When Ag2FeO4 (space group Fddd, No. 70) is calculated with r2SCAN+U, the energy above the ground-state hull is 156 meV/atom, the D(EF) is 0.21 per eV per atom, the unenhanced Sommerfeld coefficient γ is 3.43 mJ/(mol K²) and the density is 6.02 g cm⁻³. When Pd5Ag4 (space group I4/mmm, No. 139) is calculated with r2SCAN, the energy above the ground-state hull is 13 meV/atom, the cohesive energy per atom is 3.61 eV per atom, the D(EF) is 0.51 per eV per atom, the unenhanced Sommerfeld coefficient γ is 10.89 mJ/(mol K²) and the density is 11.19 g cm⁻³. We ran r2SCAN on HoZn3 (space group Pnma, No. 62) and found that its energy above the ground-state hull is 0.0 meV/atom, its D(EF) is 0.41 per eV per atom, its unenhanced Sommerfeld coefficient γ is 3.84 mJ/(mol K²) and its density is 8.47 g cm⁻³. We ran r2SCAN on Pr3Si2 (space group P4/mbm, No. 127) and found that its energy above the ground-state hull is 0.0 meV/atom, its D(EF) is 0.70 per eV per atom, its unenhanced Sommerfeld coefficient γ is 8.20 mJ/(mol K²), its density is 5.84 g cm⁻³ and its total magnetic moment without the 4f contribution is 0.75 μB per formula unit. In experiments on Pr3Si2 (P4/mbm), the density is 6.044 g/cm³ (X-ray). When Hf3Rh2Pd (space group P4/mmm, No. 123) is calculated with r2SCAN, the energy above the ground-state hull is 73 meV/atom, the cohesive energy per atom is 6.46 eV per atom, the D(EF) is 0.78 per eV per atom, the unenhanced Sommerfeld coefficient γ is 10.98 mJ/(mol K²), the density is 13.38 g cm⁻³ and the ΔEf with SOC is -0.791 eV per atom. When BaPdAg (space group C2/m, No. 12) is calculated with r2SCAN, the energy above the ground-state hull is 73 meV/atom, the cohesive energy per atom is 3.40 eV per atom, the D(EF) is 0.43 per eV per atom, the unenhanced Sommerfeld coefficient γ is 3.06 mJ/(mol K²) and the density is 7.23 g cm⁻³. When MgZn2Cr3O8 (space group R-3m, No. 166) is calculated with r2SCAN+U, the energy above the ground-state hull is 9 meV/atom, the D(EF) is 0.15 per eV per atom, the unenhanced Sommerfeld coefficient γ is 4.9 mJ/(mol K²) and the density is 5.07 g cm⁻³. When Ba3Au4Zn7 (space group C2/m, No. 12) is calculated with r2SCAN, the energy above the ground-state hull is 63 meV/atom, the cohesive energy per atom is 2.58 eV per atom, the D(EF) is 0.40 per eV per atom, the unenhanced Sommerfeld coefficient γ is 13.2 mJ/(mol K²), the density is 8.53 g cm⁻³ and the ΔEf with SOC is -0.438 eV per atom. When Pd2Au3Zn4 (space group C2/m, No. 12) is calculated with r2SCAN, the energy above the ground-state hull is 7 meV/atom, the cohesive energy per atom is 3.08 eV per atom, the D(EF) is 0.23 per eV per atom, the unenhanced Sommerfeld coefficient γ is 4.77 mJ/(mol K²), the density is 13 g cm⁻³ and the ΔEf with SOC is -0.377 eV per atom. When Ba3YNb2O9 (space group P-3m1) is calculated with r2SCAN, the energy above the ground-state hull is 13 meV/atom, the cohesive energy per atom is 6.53 eV per atom, the D(EF) is 0.17 per eV per atom, the unenhanced Sommerfeld coefficient γ is 6.1 mJ/(mol K²) and the density is 6.26 g cm⁻³. We ran r2SCAN on Mg6CdIn (space group P-6m2, No. 187) and found that its energy above the ground-state hull is 0.0 meV/atom, its cohesive energy per atom is 1.81 eV per atom, its D(EF) is 0.34 per eV per atom, its unenhanced Sommerfeld coefficient γ is 6.48 mJ/(mol K²) and its density is 3.55 g cm⁻³. We ran r2SCAN on Ag3Zn8 (space group C2/m, No. 12) and found that its energy above the ground-state hull is 36 meV/atom, its cohesive energy per atom is 1.86 eV per atom, its D(EF) is 0.21 per eV per atom, its unenhanced Sommerfeld coefficient γ is 5.4 mJ/(mol K²) and its density is 8.62 g cm⁻³.